Computed values

Crystal & Space group & Theory & Result \\
\hline
Ca$_{6}$Cu$_{3}$Ge$_{5}$ (calcium copper germanide) & Cm, no. 8 & DFT (r2SCAN) & energy above the hull (EAH) 23 meV/atom; cohesive energy 3.69 eV/atom; total DOS at the Fermi energy 0.34 per eV per atom; γ$_{band}$ 11.3 mJ/(mol K²); mass per unit volume 4.28 g cm⁻³ \\
Fe$_{2}$Ni intermetallic & Cmcm, no. 63 & DFT (r2SCAN) & energy above the hull (EAH) 37 meV/atom; cohesive energy 4.70 eV/atom; total DOS at the Fermi energy 0.41 per eV per atom; γ$_{band}$ 2.88 mJ/(mol K²); mass per unit volume 8.15 g cm⁻³ \\
Y$_{4}$InSe$_{3}$ (yttrium indium selenide) & I4/mmm, no. 139 & r2SCAN+rVV10 & energy above the hull (EAH) 0.0 meV/atom; cohesive energy 5.22 eV/atom; total DOS at the Fermi energy 0.25 per eV per atom; γ$_{band}$ 4.72 mJ/(mol K²); mass per unit volume 5.82 g cm⁻³ \\
Sc$_{8}$Co$_{2}$Sn intermetallic & C2/m, no. 12 & DFT (r2SCAN) & energy above the hull (EAH) 85 meV/atom; cohesive energy 4.30 eV/atom; total DOS at the Fermi energy 0.73 per eV per atom; γ$_{band}$ 18.9 mJ/(mol K²); mass per unit volume 4.19 g cm⁻³; ΔH$_{f}$ (incl. SOC) -0.213 eV/atom \\
Cu3MnO6 & Cmmm & r2SCAN+U & energy above the hull (EAH) 80 meV/atom; total DOS at the Fermi energy 0.17 per eV per atom; γ$_{band}$ 3.9 mJ/(mol K²); mass per unit volume 5.74 g cm⁻³ \\
LaIrAl$_{4}$Si$_{2}$ (lanthanum iridium aluminum silicide) & P4/mmm, no. 123 & DFT (r2SCAN) & energy above the hull (EAH) 0.0 meV/atom; cohesive energy 5.06 eV/atom; total DOS at the Fermi energy 0.28 per eV per atom; γ$_{band}$ 5.28 mJ/(mol K²); mass per unit volume 5.62 g cm⁻³; ΔH$_{f}$ (incl. SOC) -0.714 eV/atom \\
Sc$_{2}$Rh$_{5}$B$_{2}$P & P4/mbm, no. 127 & DFT (r2SCAN) & energy above the hull (EAH) 2 meV/atom; cohesive energy 6.01 eV/atom; total DOS at the Fermi energy 0.26 per eV per atom; γ$_{band}$ 6.0 mJ/(mol K²); mass per unit volume 8.46 g cm⁻³ \\
Y4PtAg3 & P4/mmm & DFT (r2SCAN) & energy above the hull (EAH) 19 meV/atom; cohesive energy 4.41 eV/atom; total DOS at the Fermi energy 0.62 per eV per atom; γ$_{band}$ 11.60 mJ/(mol K²); mass per unit volume 7.86 g cm⁻³; ΔH$_{f}$ (incl. SOC) -0.562 eV/atom \\